With r2SCAN+rVV10 with HSE06 band edges, we obtain for a K-on-Cd antisite (K(Cd)) in potassium cadmium antimonide (KCdSb) [P4/nmm, tetragonal] an E(0/−) - E_VBM of 0.03 eV and an E_CBM - E(0/−) of 0.34 eV. With PBE0, we obtain for Al on Si's site next to N on O's site in ZrSiO4 [I41/amd] (remark: the host may rearrange around Al_Si–N_O(+2)) an E(3+/2+) - E_VBM of 2.44 eV and an E(2+/−) - E_VBM of 2.65 eV. Calculations on In on Cd's site in Cd5OS4 [I-4m2] (site 4e at 0 0 0.22) with HSE06 yield an E(+/0) - E_VBM of 1.72 eV and an E_CBM - E(+/0) of 0.02 eV. With DD-RSH-CAM, we obtain for an O vacancy defect (Vac(O)) in B₂F₂O₃Sn [P31m, trigonal] (remark: further charges may be stable) an E(2+/0) - E_VBM of 3.81 eV, an E_CBM - E(2+/0) of 3.36 eV, an E(0/2−) - E_VBM of 5.48 eV and an E_CBM - E(0/2−) of 1.70 eV. Calculations on a Cu dopant on a Mg site (Cu(Mg)) in cesium magnesium hydride (Cs₄Mg₃H₁₀) [Cmce, orthorhombic] (Wyck. 4a, frac. coords. 0 0 0) with DD-RSH-CAM (remark: further charges may be stable) yield an E(0/−) - E_VBM of 3.90 eV and an E_CBM - E(0/−) of 1.75 eV. Calculations on Co on Ta's site in AlTaO4 [C2/m] with r2SCAN with HSE06 band edges yield an E(−/2−) - E_VBM of 2.93 eV, an E_CBM - E(−/2−) of 2.81 eV, an E(2−/3−) - E_VBM of 5.16 eV and an E_CBM - E(2−/3−) of 0.58 eV. With HSE06, we obtain for Mg on Hf's site next to Zr on Hf's site in HfO2 [Pca21] an E(0/2−) - E_VBM of 1.38 eV and an E_CBM - E(0/2−) of 4.71 eV. Calculations on a Se vacancy defect (Vac(Se)) in ordered Mg₀.₂Cd₀.₈Se [I4̄, tetragonal] (direct coordinates 0 0.5 0.25, Wyckoff symbol 2c) with r2SCAN+rVV10 with HSE06 band edges (remark: further charges may be stable) yield an E(2+/0) - E_VBM of 1.08 eV and an E_CBM - E(2+/0) of 0.86 eV. Calculations on the complex formed by a Ca dopant on an Y site and a N dopant on an O site (Ca(Y)–N(O)) in bixbyite O₃Y₂ with PBE0 yield an E(3+/2+) - E_VBM of 1.78 eV, an E(2+/+) - E_VBM of 2.46 eV, an E(+/−) - E_VBM of 2.53 eV and an E(−/2−) - E_VBM of 3.45 eV. With HSE06, we obtain for a Ga-on-Sr antisite (Ga(Sr)) in Ga₂Ge₂O₈Sr [P2₁/c, monoclinic] an E(+/0) - E_VBM of 2.97 eV, an E_CBM - E(+/0) of 2.18 eV, an E(0/−) - E_VBM of 3.30 eV and an E_CBM - E(0/−) of 1.84 eV. Calculations on In on Zr's site in monoclinic ZrO2 [P21/c] with HSE06 yield an E(0/−) - E_VBM of 0.59 eV and an E_CBM - E(0/−) of 4.62 eV. With r2SCAN+rVV10 with HSE06 band edges, we obtain for a Cl dopant on a S site (Cl(S)) in cadmium sulfide (CdS) [P6₃mc, hexagonal] (Wyck. 2a, frac. coords. 0 0 0.13) an E(+/0) - E_VBM of 2.14 eV and an E_CBM - E(+/0) of 0.03 eV. Calculations on a Zr dopant on a Zn site (Zr(Zn)) in zinc blende SeZn with DD-RSH-CAM (remark: further charges may be stable) yield an E(2+/+) - E_VBM of 1.68 eV, an E_CBM - E(2+/+) of 1.38 eV, an E(+/0) - E_VBM of 2.61 eV and an E_CBM - E(+/0) of 0.44 eV. Calculations on a F dopant on a Te site (F(Te)) in cesium holmium cadmium telluride (CsHoCdTe₃) [Cmcm, orthorhombic] (8f site, fractional coordinates 0, 0.38, 0.54) with r2SCAN+rVV10 with HSE06 band edges (remark: further charges may be stable; 4f levels left out) yield an E(+/−) - E_VBM of 1.25 eV and an E_CBM - E(+/−) of 0.94 eV. Calculations on a Mg vacancy defect (Vac(Mg)) in ordered Mg₀.₇₅Hg₀.₂₅Te [P4̄3m, cubic] with r2SCAN+rVV10 with HSE06 band edges (remark: further charges may be stable) yield an E(2+/0) - E_VBM of 0.41 eV, an E_CBM - E(2+/0) of 1.57 eV, an E(−/2−) - E_VBM of 1.08 eV and an E_CBM - E(−/2−) of 0.91 eV. Calculations on a Se vacancy defect (Vac(Se)) in GeSe₂ [Fdd2, orthorhombic] (crystallographic site 16b, atomic coordinates (0.05, 0.07, 0.21)) with r2SCAN+rVV10 with HSE06 band edges (remark: further charges may be stable; From another starting structure this defect rearranged the whole cell, so a lower form exists, its energies are upper limits, and its levels may be wrong) yield an E(2+/0) - E_VBM of 0.49 eV, an E_CBM - E(2+/0) of 2.00 eV, an E(0/−) - E_VBM of 1.70 eV, an E_CBM - E(0/−) of 0.78 eV, an E(−/2−) - E_VBM of 1.95 eV and an E_CBM - E(−/2−) of 0.54 eV. With r2SCAN+rVV10 with HSE06 band edges, we obtain for N on S's site in 1T-TiS2 [P-3m1] an E(0/−) - E_VBM of 0.00 eV and an E_CBM - E(0/−) of 0.62 eV. Calculations on a P dopant on a S site (P(S)) in tin sulfide (SnS₂) [R3̄m, rhombohedral] (direct coordinates 0 0 0.25, Wyckoff symbol 6c) with HSE06 (remark: further charges may be stable) yield an E(3+/−) - E_VBM of 1.33 eV and an E_CBM - E(3+/−) of 0.93 eV. Calculations on the complex formed by a Ga dopant on a Mg site and a N dopant on an O site (Ga(Mg)–N(O)) in periclase (MgO) with PBE0 (remark: Ga_Mg–N_O(+4) may not be converged) yield an E(4+/2+) - E_VBM of 0.47 eV. Calculations on a Si vacancy defect (Vac(Si)) in CuLa₃Se₇Si [P6₃, hexagonal] with r2SCAN+rVV10 with HSE06 band edges (remark: further charges may be stable) yield an E(2−/4−) - E_VBM of 1.49 eV and an E_CBM - E(2−/4−) of 0.78 eV. Calculations on an In vacancy defect (Vac(In)) in ordered In₁.₇₅Ga₀.₂₅O₃ [C2/c, monoclinic] (Wyck. 4a, frac. coords. 0 0 0) with r2SCAN with HSE06 band edges yield an E(2−/3−) - E_VBM of 1.89 eV and an E_CBM - E(2−/3−) of 0.76 eV. Calculations on a Dy vacancy defect (Vac(Dy)) in rubidium dysprosium sulfide (RbDyS₂) [R3̄m, rhombohedral] with r2SCAN+rVV10 with HSE06 band edges (remark: further charges may be stable; 4f levels left out) yield an E(3+/+) - E_VBM of 0.39 eV, an E_CBM - E(3+/+) of 2.80 eV, an E(2−/3−) - E_VBM of 1.60 eV and an E_CBM - E(2−/3−) of 1.60 eV. With r2SCAN with HSE06 band edges, we obtain for a Mg dopant on a Ga site (Mg(Ga)) in ordered In₀.₇₅Ga₀.₂₅P [P4̄3m, cubic] an E(0/−) - E_VBM of 0.05 eV and an E_CBM - E(0/−) of 1.52 eV. Calculations on a Sn dopant on a Sb site (Sn(Sb)) in yttrium platinum antimonide (YPtSb) [F4̄3m, cubic] with r2SCAN with HSE06 band edges (remark: Its formation energy is below zero at every Fermi level, so either the crystal takes up this defect in bulk, or a competing phase that would limit it isn't listed) yield an E(0/−) - E_VBM of 0.01 eV and an E_CBM - E(0/−) of 0.78 eV. With HSE06, we obtain for Sn on In's site in BiInS3 [Pnma] (remark: further charges may be stable) an E(+/−) - E_VBM of 2.04 eV and an E_CBM - E(+/−) of 0.14 eV. Calculations on Cl on Se's site in RuMo2Se4 [P-1] (site 2i at 0.28 0.79 0.78) with HSE06 yield an E(+/0) - E_VBM of 0.88 eV and an E_CBM - E(+/0) of 0.03 eV. With r2SCAN with HSE06 band edges, we obtain for a La dopant on a Sr site (La(Sr)) in strontium gallium niobium oxide (Sr₂GaNbO₆) [I4/m, tetragonal] (remark: further charges may be stable) an E(+/0) - E_VBM of 4.23 eV and an E_CBM - E(+/0) of 0.73 eV. With r2SCAN with HSE06 band edges, we obtain for a Gd dopant on a Ca site (Gd(Ca)) in ordered Sr₀.₅Ca₀.₅O [I4₁/amd, tetragonal] (remark: further charges may be stable; 4f levels left out) an E(+/0) - E_VBM of 5.00 eV and an E_CBM - E(+/0) of 0.02 eV. With HSE06, we obtain for a Si vacancy defect (Vac(Si)) in AgGaSe₄Si [I4̄, tetragonal] (remark: further charges may be stable) an E(2−/3−) - E_VBM of 2.01 eV, an E_CBM - E(2−/3−) of 0.64 eV, an E(3−/4−) - E_VBM of 2.47 eV and an E_CBM - E(3−/4−) of 0.17 eV. Calculations on an interstitial H atom (Hᵢ) in rubidium silver sulfide (RbAg₃S₂) [C2/m, monoclinic] with DD-RSH-CAM yield an E(+/−) - E_VBM of 1.35 eV and an E_CBM - E(+/−) of 0.20 eV. With HSE06, we obtain for a Cu vacancy defect (Vac(Cu)) in wurtzite-stannite Cu₂HgS₄Si an E(0/−) - E_VBM of 0.07 eV and an E_CBM - E(0/−) of 1.57 eV. Calculations on a N vacancy defect (Vac(N)) in sinoite (N₂OSi₂) with PBE0 (remark: v_N(0) can rearrange into a lower defect; v_N can rearrange into a lower defect) yield an E(+/0) - E_VBM of 3.39 eV and an E(0/−) - E_VBM of 4.00 eV.